{"formula": "Ta5Si", "sg": "Cmmm", "xc": "r2SCAN meta-GGA", "rms electron speed at EF [×10⁶ m/s]": 0.43, "ħω_ln [meV]": 13, "Allen–Dynes root-mean-square phonon frequency ω2 [meV]": 16, "λ⟨ω²⟩ [meV²]": 110, "phonon energy at which the cumulative electron-phonon coupling λ(ω) reaches half its total [meV]": 14, "energy of the highest-frequency phonon mode [meV]": 39}
{"formula": "ScNi2Ga", "sg": "Fm-3m", "xc": "r2SCAN meta-GGA", "rms electron speed at EF [×10⁶ m/s]": 0.51, "ħω_ln [meV]": 12, "Allen–Dynes root-mean-square phonon frequency ω2 [meV]": 15, "λ⟨ω²⟩ [meV²]": 110, "phonon energy at which the cumulative electron-phonon coupling λ(ω) reaches half its total [meV]": 13, "energy of the highest-frequency phonon mode [meV]": 35}
{"formula": "Ca2Zn6Ge3", "sg": "P-62m", "xc": "r2SCAN meta-GGA", "rms electron speed at EF [×10⁶ m/s]": 0.60, "ħω_ln [meV]": 12, "Allen–Dynes root-mean-square phonon frequency ω2 [meV]": 15, "λ⟨ω²⟩ [meV²]": 97, "phonon energy at which the cumulative electron-phonon coupling λ(ω) reaches half its total [meV]": 10, "energy of the highest-frequency phonon mode [meV]": 31}
{"formula": "LiPtGa2", "sg": "Fm-3m", "xc": "PBEsol + spin-orbit coupling", "rms electron speed at EF [×10⁶ m/s]": 1.02, "ħω_ln [meV]": 11, "Allen–Dynes root-mean-square phonon frequency ω2 [meV]": 17, "λ⟨ω²⟩ [meV²]": 130, "phonon energy at which the cumulative electron-phonon coupling λ(ω) reaches half its total [meV]": 11, "energy of the highest-frequency phonon mode [meV]": 46}